## orthorhombic HfTiNi6 in Cmmm
PBEsol results
formation energy: -0.44 eV atom⁻¹

## tetragonal Al2TeSe2 in I41md
r2SCAN+rVV10 results
first moment of the normalized aluminum partial phonon density of states: 301 cm^-1
first moment of the normalized tellurium partial phonon density of states: 89 cm^-1
first moment of the normalized selenium partial phonon density of states: 153 cm^-1

## rhombohedral Lu3AlO6 in R-3
DD-r2SCANH with spin-orbit coupling results
computed E_gap: 7.39 eV

## monoclinic Y6Au2Se3S in C2/m
r2SCAN results
C11: 150 GPa
C12: 34.6 GPa
C13: 46.7 GPa
C22: 130 GPa
C23: 69.6 GPa
C33: 107 GPa